Calculated properties

Formula & Symmetry & System & Method & Remark & Result & measured \\
\hline
Cs2Cu3IrF12 & R-3m & - & r²SCAN & - & net magnetic moment μ 0.11 μB per atom & - \\
Pb$_3$SnS$_4$ & R$\bar{3}$m & +2.4% biaxial strain parallel to (0001), zero out-of-plane strain & LDA & - & elastic strain energy 12.01 meV/atom; direction-averaged in-plane stress σ$_{ip}$ (positive for tension) 3.155 GPa & - \\
Li$_2$EuGeS$_4$ & I$\bar{4}$2m & - & r²SCAN & in its own antiferromagnetic order & net magnetic moment μ 0.00 μB per atom & - \\
C$_{19}$H$_{25}$NO$_8$ & P1 & - & r2SCAN+rVV10 & - & distance to the convex hull 170 meV/atom; atomization energy per atom 4.76 eV atom⁻¹; crystal density 1.39 g/cc & - \\
I4/mmm Li2CN2(101) on F-43m GaAs(110) & - & - & r2SCAN+rVV10 with HSE06 band edges & - & E$_v$(Li$_2$CN$_2$) - E$_v$(GaAs) -1.18 eV; E$_c$(Li$_2$CN$_2$) - E$_c$(GaAs) 2.44 eV & - \\
La$_2$MgRhO$_6$ & P2$_1$/c & - & PBEsol+U & - & wavenumber of the most intense infrared band 563 cm-1; intensity of the strongest infrared line 1121 km/mol; total infrared absorption intensity 8860 km/mol; highest polar LO phonon frequency 656 cm-1 & - \\
Fm-3m KCl(100) on Pnna GeAsSe(001) & - & - & r2SCAN+rVV10 & - & ideal work of separation (W$_{sep}$) 0.198 J/m2; shortest nearest-neighbor distance across the interface 3.35 Å; dipole potential step across the interface -0.264 eV & - \\
YFe$_5$Ga$_7$ & Imm2 & - & r²SCAN & - & Y-site V$_{zz}$ 3.74 ×10²¹ V/m²; EFG asymmetry parameter η at the Y site 0.45 & - \\
Be3MgS3Se & P3m1 & - & PBEsol & - & min. optical phonon freq. at Γ (imag. as negative) 70.18 cm-1; mean clamped-ion dielectric constant 5.295; directionally averaged long-wavelength refractive index 2.301; optical birefringence (extraordinary minus ordinary) 0.026 & - \\
Pb3Se2Br2 & C2/m & - & r2SCAN+rVV10 & - & calculated band gap 1.45 eV & Pb3Se2Br2 (cubic): band gap = 1.48 eV \\
La2Zn3AlGe4 & P-4m2 & - & r²SCAN & - & unscreened Drude plasma frequency ħω_p 4.91 eV; smallest eigenvalue of the unscreened plasma frequency tensor 1.72 eV; lowest plasmon energy 14.10 eV; plasmonic figure of merit −ε′/ε″ at 633 nm 0.02; opaque-surface solar absorptance α$_{sol}$ 37 %; daylight transmission at 10 nm thickness 17 % & - \\
C$_{13}$H$_{11}$Cl$_2$NO$_2$S & P$\bar{1}$ & - & r2SCAN+rVV10 & - & density-of-states mass of conduction electrons 2.6 m_e; N$_C$ (300 K) 1e+20 per cm³; energy distance from the lowest conduction band to the next 0.14 eV; valence-band hole effective mass 11 m_e; m$_{dh}$* 8.2 m_e; N$_V$ (300 K) 5.9e+20 per cm³ & - \\